CsKMgBr4 [P2_1/m] by r2SCAN+rVV10 -> formation energy relative to the convex hull 45 meV per atom, energy of cohesion 3.23 eV atom⁻¹, ρ 3.42 g cm⁻³
Li2BiIrO6 [R3] by r²SCAN -> formation energy relative to the convex hull 43 meV per atom, energy of cohesion 4.24 eV atom⁻¹, ρ 7.80 g cm⁻³, SOC-corrected formation energy -1.246 eV atom⁻¹
YSc3O6 [P2_1/m] by r²SCAN -> formation energy relative to the convex hull 42 meV per atom, energy of cohesion 7.15 eV atom⁻¹, ρ 4.61 g cm⁻³
C10H4S4 [C222_1] by r2SCAN+rVV10 -> formation energy relative to the convex hull 250 meV per atom, energy of cohesion 5.31 eV atom⁻¹, ρ 1.80 g cm⁻³
K2CeI2Cl4 [C2/m] by r2SCAN+rVV10 -> formation energy relative to the convex hull 93 meV per atom, energy of cohesion 3.64 eV atom⁻¹, ρ 3.27 g cm⁻³, SOC-corrected formation energy -2.042 eV atom⁻¹
SrBiCuSe3 [P2_1/m] by r2SCAN+rVV10 -> formation energy relative to the convex hull 25 meV per atom, energy of cohesion 3.78 eV atom⁻¹, ρ 6.34 g cm⁻³, SOC-corrected formation energy -0.944 eV atom⁻¹
Sm2ReO5 [P4/n] by r²SCAN (remark: 4f levels left out) -> formation energy relative to the convex hull 0.0 meV per atom, ρ 8.77 g cm⁻³, SOC-corrected formation energy -3.034 eV atom⁻¹
K2SrCeO4 [P2/m] by r²SCAN -> formation energy relative to the convex hull 0.0 meV per atom, energy of cohesion 5.08 eV atom⁻¹, ρ 4.36 g cm⁻³